Computed values

Compound & Space group & Functional & Result \\
\hline
InAl6BN8 & #156 & hybrid DFT (HSE06) & unit cell volume 166.9 Å³; number of formula units Z 1 \\
K2PtH6 & #225 & DFT (PBE) & unit cell volume 554.2 Å³; number of formula units Z 4 \\
Zr2HfGeSi2N8 & #8 & DFT (PBEsol) & unit cell volume (28 atoms) 328.3 Å³; volume per atom 11.72 Å³ \\
Hf4CoP & #125 & DFT (r2SCAN) & unit cell volume (Z = 2) 214.6 Å³ \\
bcc W & - & OFR2 & unit cell volume 31.53 Å³; number of atoms in the cell 2 \\
HfZrO4 & Pmn21 & DFT (PBEsol) & unit cell volume (12 atoms) 118.4 Å³ \\
TaPtSe4 & #10 & DFT (LDA) & unit cell volume (6 atoms) 127.5 Å³ \\
HfSe2 & #186 & r²SCAN+rVV10 & unit cell volume 153.4 Å³; number of atoms in the cell 6 \\
TiO & Pm-3m & DFT (PBE) & unit cell volume (Z = 3) 67.95 Å³; volume per atom 11.32 Å³ \\
HfTi3C2N2 & #47 & DFT (r2SCAN) & unit cell volume 83.61 Å³; number of formula units Z 1; volume per atom 10.45 Å³ \\
Ta8CoTe & #129 & r²SCAN+rVV10 & unit cell volume 364.6 Å³; number of atoms in the cell 20 \\
LaYPtCu & #38 & optPBE-vdW & unit cell volume 191.5 Å³; number of formula units Z 2 \\